Simulation summary

1. monoclinic Au1 C4 N4 Tl1 (C2/m, monoclinic): DFT (r2SCAN) unit cell volume 415.0 Å³, number of atoms in the cell 20
2. tetragonal ordered Cs0.5Rb0.5H (P4/mmm, tetragonal): DFT (r2SCAN) cell volume 101.3 Å³, number of atoms in the cell 4
3. orthorhombic Ca2 Rh3 (Immm, orthorhombic): r²SCAN+rVV10 unit cell volume 200.7 Å³, number of atoms in the cell 10
4. In2AsSb2P5 (I-4m2): OFR2 cell volume 480.3 Å³, number of formula units Z 2
5. rhombohedral Fe1 Ni2 Pt2 (R3m, rhombohedral): DFT (r2SCAN) volume of the conventional unit cell (hexagonal axes, Z = 3) 196.8 Å³
6. orthorhombic As1 Cd2 In1 S2 (Cmc2_1, orthorhombic): hybrid DFT (HSE06) conventional cell volume (Z = 4) 638.2 Å³
7. trigonal Ba2 O9 Sr1 Ti3 (P-3m1, trigonal): DFT (PBEsol) cell volume 184.1 Å³, number of formula units Z 1
8. orthorhombic C5 Nb1 Ta2 V2 (Imm2, orthorhombic): PET-OMAD-S (machine-learned potential) volume of the conventional unit cell (Z = 2) 202.9 Å³
9. orthorhombic ordered Ta0.2Nb0.8C (Amm2, orthorhombic): DFT (r2SCAN) unit-cell volume 231.7 Å³, number of atoms in the cell 20, volume per atom 11.59 Å³
10. RbCuTe3 (P-1): hybrid DFT (HSE06) volume of the unit cell (10 atoms) 340.5 Å³
11. hexagonal Re3 Sc2 W1 (P6_3/mmc, hexagonal): DFT (r2SCAN) unit-cell volume (12 atoms) 209.4 Å³
12. Al7NAs6 (R3m): DFT (r2SCAN) unit-cell volume (hexagonal axes, Z = 3) 881.6 Å³, volume per atom 20.99 Å³
13. tetragonal Ru7 Ta18 (I4/mmm, tetragonal): DFT (r2SCAN) volume of the conventional unit cell (50 atoms) 835.5 Å³, volume per atom 16.71 Å³
14. Ti3NbMn4 (C2/m): r²SCAN+rVV10 cell volume (Z = 4) 422.2 Å³
15. tetragonal Ge3 Li4 Sr1 (P4/mmm, tetragonal): DFT-LDA conventional cell volume (Z = 1) 156.6 Å³
16. orthorhombic Ga2 Sn1 Ti3 (Immm, orthorhombic): DFT (r2SCAN) volume of the unit cell (24 atoms) 400.6 Å³
17. monoclinic Mg1 Pb1 S2 (Cm, monoclinic): rev-vdW-DF2 volume of the unit cell 191.1 Å³, number of formula units Z 2, volume per atom 23.89 Å³
18. VAu3 (I4/mmm): DFT (PBEsol) (remark: not the ground state) volume of the unit cell 130.2 Å³, number of formula units Z 2
19. hexagonal Na2 Pt1 (P6_3/mmc, hexagonal): DFT (PBE) unit cell volume 129.9 Å³, number of atoms in the cell 6, volume per atom 21.65 Å³
20. δ-WN (P-6m2): TPSS cell volume 20.75 Å³, number of formula units Z 1
21. rhombohedral Ag2 Zn9 Zr1 (R-3m, rhombohedral): DFT (r2SCAN) cell volume (hexagonal axes) 548.3 Å³, number of atoms in the cell 36, volume per atom 15.23 Å³
22. α-molybdenum monoboride: SevenNet-0 (machine-learned potential) unit cell volume 167.8 Å³, number of atoms in the cell 16, volume per atom 10.49 Å³
23. monoclinic Mg2 O6 P1 Y1 (C2, monoclinic): r²SCAN+rVV10 unit cell volume (140 atoms) 1625 Å³
24. orthorhombic Al2 N3 Si1 (Pmn2_1, orthorhombic): DFT (r2SCAN) cell volume (24 atoms) 267.1 Å³